First-principles data

formula  symmetry  functional  result
SiGe  Cm  PBEsol  unit cell volume (16 atoms) 343.2 Å³
Ti4Rh8Ni3Pd  I4/mmm  PBEsol  unit cell volume 421.9 Å³; number of formula units Z 2
HfTi4CN4  Imm2  PBEsol  unit cell volume (Z = 2) 197.9 Å³
CsHg  Pm-3m  vdW-DF3-opt2  unit cell volume (Z = 1) 88.33 Å³
ScHfAg  Pnma  r²SCAN  unit cell volume (Z = 4) 249.9 Å³
La3Sb2O  Pnma  r2SCAN+rVV10  unit cell volume 709.0 Å³; number of formula units Z 4
SnPb3TeSe3  Cm  r²SCAN  unit cell volume 496.0 Å³; number of formula units Z 2
BiICl4  C2/c  r2SCAN+D4  unit cell volume 813.4 Å³; number of formula units Z 4
KLiNb2O6  R3m  MACE-MPA-0 (machine-learned potential)  unit cell volume (hexagonal axes, 30 atoms) 402.7 Å³
Lu3CoNi2  P4/mmm  MACE-MPA-0 (machine-learned potential)  unit cell volume 107.4 Å³; number of atoms in the cell 6; volume per atom 17.90 Å³
Pb2SbBr  P4/mmm  PBE  unit cell volume (4 atoms) 135.3 Å³
CsRbO2  C2/c  PBEsol  unit cell volume 376.8 Å³; number of formula units Z 4